First-principles data

Crystal; Space group; Case; expt.; Method; Remark; Result
MnCoSeO6; C2/c; evaluated at temperature T = 600 K; -; r²SCAN+U; -; "lattice thermal conductivity (a) 9.7 W/(m K); lattice thermal conductivity (b) 11 W/(m K); lattice thermal conductivity (c) 5.3 W/(m K)"
olivine-type Mg2GeS4; -; evaluated at temperature T = 300 K; -; r2SCAN meta-GGA; -; "lattice thermal conductivity 4.2 W/(m K); isotopically pure lattice thermal conductivity 4.2 W/(m K); lattice thermal conductivity in 100 nm grains 2.8 W/(m K); lattice thermal diffusivity 2.3 mm²/s; isochoric heat capacity 1.78 MJ/(m³ K); heat capacity weighted anharmonic linewidth percent of frequency 1.7"
CeCa4N4; C2/m; evaluated at temperature T = 300 K; -; r2SCAN meta-GGA; -; "lattice thermal conductivity 4.4 W/(m K); isotopically pure lattice thermal conductivity 4.4 W/(m K); lattice thermal conductivity in 100 nm grains 3.1 W/(m K); lattice thermal diffusivity 2.2 mm²/s; isochoric heat capacity 2.01 MJ/(m³ K); heat capacity weighted anharmonic linewidth percent of frequency 3.1"
Gd5Lu3O12; I212121; at 300 K; -; r2SCAN meta-GGA; -; "lattice thermal conductivity 10 W/(m K); isotopically pure lattice thermal conductivity 10 W/(m K); lattice thermal conductivity in 100 nm grains 4.9 W/(m K); lattice thermal diffusivity 4.5 mm²/s; isochoric heat capacity 2.27 MJ/(m³ K); heat capacity weighted anharmonic linewidth percent of frequency 1.5"
AlNa3K6Sb4; P6_3/mmc; evaluated at temperature T = 300 K; -; r²SCAN+rVV10; -; "lattice thermal conductivity (a) 0.77 W/(m K); lattice thermal conductivity (b) 0.77 W/(m K); lattice thermal conductivity (c) 0.78 W/(m K)"
AuCoO2; P6_3/mmc; evaluated at temperature T = 300 K; -; r²SCAN+U; -; "lattice thermal conductivity (a) 87 W/(m K); lattice thermal conductivity (b) 87 W/(m K); lattice thermal conductivity (c) 45 W/(m K)"
V2TaTiO6; P1; evaluated at temperature T = 300 K; -; r²SCAN+U; -; "lattice thermal conductivity 12 W/(m K); isotopically pure lattice thermal conductivity 12 W/(m K); lattice thermal conductivity in 100 nm grains 6.5 W/(m K); lattice thermal diffusivity 4.3 mm²/s; isochoric heat capacity 2.88 MJ/(m³ K); heat capacity weighted anharmonic linewidth percent of frequency 1.3"
LiFeO2; Pna21; at 600 K; -; r²SCAN+U; -; "lattice thermal conductivity (a) 7.8 W/(m K); lattice thermal conductivity (b) 7.5 W/(m K); lattice thermal conductivity (c) 8.7 W/(m K)"
CaWO4; I41/a; at 300 K; thermal conductivity = 4.6 W/(m K) (single crystal); r2SCAN meta-GGA; -; "lattice thermal conductivity 2.8 W/(m K); isotopically pure lattice thermal conductivity 2.8 W/(m K); lattice thermal conductivity in 100 nm grains 2.4 W/(m K); lattice thermal diffusivity 1.2 mm²/s; isochoric heat capacity 2.40 MJ/(m³ K); heat capacity weighted anharmonic linewidth percent of frequency 2.8"
SnGa2CdAs4; I-42m; evaluated at temperature T = 300 K; -; r²SCAN+rVV10; -; "lattice thermal conductivity 12 W/(m K); isotopically pure lattice thermal conductivity 12 W/(m K); lattice thermal conductivity in 100 nm grains 4.9 W/(m K); lattice thermal diffusivity 7.4 mm²/s; isochoric heat capacity 1.55 MJ/(m³ K); heat capacity weighted anharmonic linewidth percent of frequency 0.96"
elpasolite GaNaRb2F6; -; evaluated at temperature T = 300 K; -; r2SCAN meta-GGA; -; "lattice thermal conductivity 2.6 W/(m K); isotopically pure lattice thermal conductivity 2.6 W/(m K); lattice thermal conductivity in 100 nm grains 2.0 W/(m K); lattice thermal diffusivity 1.0 mm²/s; isochoric heat capacity 2.49 MJ/(m³ K); heat capacity weighted anharmonic linewidth percent of frequency 4.8"
PtSr2H6; Cmce; evaluated at temperature T = 300 K; -; r2SCAN meta-GGA; -; "lattice thermal conductivity 2.4 W/(m K); isotopically pure lattice thermal conductivity 2.4 W/(m K); lattice thermal conductivity in 100 nm grains 1.8 W/(m K); lattice thermal diffusivity 1.4 mm²/s; isochoric heat capacity 1.76 MJ/(m³ K)"
Ta2Ni4O9; P-3c1; evaluated at temperature T = 600 K; -; r²SCAN+U; -; "lattice thermal conductivity 4.0 W/(m K); isotopically pure lattice thermal conductivity 4.0 W/(m K); lattice thermal conductivity in 100 nm grains 2.9 W/(m K); lattice thermal diffusivity 1.1 mm²/s; isochoric heat capacity 3.63 MJ/(m³ K); heat capacity weighted anharmonic linewidth percent of frequency 4.9"
ZrCu2Sr2Se5; C2/m; evaluated at temperature T = 300 K; -; r2SCAN meta-GGA; -; "lattice thermal conductivity 1.1 W/(m K); isotopically pure lattice thermal conductivity 1.1 W/(m K); lattice thermal conductivity in 100 nm grains 0.98 W/(m K); lattice thermal diffusivity 0.67 mm²/s; isochoric heat capacity 1.70 MJ/(m³ K); heat capacity weighted anharmonic linewidth percent of frequency 5.1"
SrIn2Se2S2; Cccm; at 600 K; -; r²SCAN+rVV10; -; "lattice thermal conductivity 1.1 W/(m K); isotopically pure lattice thermal conductivity 1.1 W/(m K); lattice thermal conductivity in 100 nm grains 0.90 W/(m K); lattice thermal diffusivity 0.76 mm²/s; isochoric heat capacity 1.49 MJ/(m³ K); heat capacity weighted anharmonic linewidth percent of frequency 5.9"
LiSr2Fe2N3; C2/c; at 300 K; -; r2SCAN meta-GGA; -; "lattice thermal conductivity 5.3 W/(m K); isotopically pure lattice thermal conductivity 5.4 W/(m K); lattice thermal conductivity in 100 nm grains 3.9 W/(m K); lattice thermal diffusivity 2.4 mm²/s; isochoric heat capacity 2.20 MJ/(m³ K); heat capacity weighted anharmonic linewidth percent of frequency 1.6"
GaCu2BSe4; I-4; evaluated at temperature T = 600 K; -; r2SCAN meta-GGA; -; "lattice thermal conductivity (a) 2.5 W/(m K); lattice thermal conductivity (b) 2.5 W/(m K); lattice thermal conductivity (c) 2.6 W/(m K)"
AlLu3O6; Cmc2_1; evaluated at temperature T = 300 K; -; r2SCAN meta-GGA; -; "lattice thermal conductivity (a) 5.1 W/(m K); lattice thermal conductivity (b) 4.2 W/(m K); lattice thermal conductivity (c) 6.6 W/(m K)"
Co3Fe; Fm-3m; evaluated at temperature T = 600 K; -; r2SCAN meta-GGA; "metallic, and in good metals electrons carry most of the heat; by PBEsol, their part is 200 W/(m K) at 300 K; the lattice part leaves out scattering by electrons, so may be too high"; "lattice thermal conductivity 17 W/(m K); isotopically pure lattice thermal conductivity 17 W/(m K); lattice thermal conductivity in 100 nm grains 14 W/(m K); lattice thermal diffusivity 4.6 mm²/s; isochoric heat capacity 3.62 MJ/(m³ K); heat capacity weighted anharmonic linewidth percent of frequency 0.98"
sulvanite VCu3S4; P-43m; evaluated at temperature T = 600 K; -; r2SCAN meta-GGA; -; "lattice thermal conductivity 3.8 W/(m K); isotopically pure lattice thermal conductivity 3.8 W/(m K); lattice thermal conductivity in 100 nm grains 2.1 W/(m K); lattice thermal diffusivity 1.8 mm²/s; isochoric heat capacity 2.06 MJ/(m³ K); heat capacity weighted anharmonic linewidth percent of frequency 4.1"
Cu3Mn; Pm-3m; evaluated at temperature T = 600 K; -; r2SCAN meta-GGA; "metallic, and in good metals electrons carry most of the heat; by PBEsol, their part is 49 W/(m K) at 300 K; the lattice part leaves out scattering by electrons, so may be too high"; "lattice thermal conductivity 3.0 W/(m K); isotopically pure lattice thermal conductivity 3.0 W/(m K); lattice thermal conductivity in 100 nm grains 2.8 W/(m K); lattice thermal diffusivity 0.92 mm²/s; isochoric heat capacity 3.29 MJ/(m³ K); heat capacity weighted anharmonic linewidth percent of frequency 4.4"
TiRu2Si; Fm-3m; evaluated at temperature T = 300 K; -; r2SCAN meta-GGA; -; "lattice thermal conductivity 33 W/(m K); isotopically pure lattice thermal conductivity 42 W/(m K); lattice thermal conductivity in 100 nm grains 23 W/(m K); lattice thermal diffusivity 12 mm²/s; isochoric heat capacity 2.77 MJ/(m³ K); heat capacity weighted anharmonic linewidth percent of frequency 0.32"
BaIn2Te4; P4/nbm; at 300 K; -; r²SCAN+rVV10; -; "lattice thermal conductivity (a) 1.3 W/(m K); lattice thermal conductivity (b) 1.3 W/(m K); lattice thermal conductivity (c) 2.2 W/(m K)"
NiV(PO4)2; P21/m; at 600 K; -; r²SCAN+U; -; "lattice thermal conductivity (a) 5.5 W/(m K); lattice thermal conductivity (b) 4.5 W/(m K); lattice thermal conductivity (c) 4.8 W/(m K)"